DFT results

Compound  Space group  Method  Result
rhombohedral PdFeSe₄  R3̄, #148  PET-OMat-S (machine-learned potential)  volume of the conventional unit cell (hexagonal axes, 72 atoms) 1315 Å³
Zr3TiN4  Pmm2  r²SCAN  cell volume V 91.65 Å³; number of formula units Z 1; volume per atom 11.46 Å³
monoclinic Ni₉O₁₀  P2/m, #10  r2SCAN+U  cell volume V (19 atoms) 179.9 Å³; volume per atom 9.470 Å³
orthorhombic Hf₂ScKSe₆  Amm2, #38  GGA-PBEsol  cell volume V 554.5 Å³; number of atoms in the cell 20; volume per atom 27.72 Å³